CaAgCl$_4$ [No. 109] by DFT-HSE06 => highest Ag on-site moment magnitude within atom-centered spheres 0.42 μB, highest Cl on-site moment magnitude within atom-centered spheres 0.16 μB
NbPtAu [No. 63] by DFT-r2SCAN => electronic density of states near the Fermi level (within about 0.2 eV) 0.574 states/eV per atom